Calculated properties

Q: What does DFT (PBEsol) give for cubic Ca3GaO (space group Pm-3m, cubic)?
A: The cell volume V is 106.1 Å³ and the number of formula units Z is 1.